Calculated properties

r²SCAN+rVV10 predicts that KOsCl2F6 (Pmmn, #59) has a cell volume (Z = 2) of 427.4 Å³.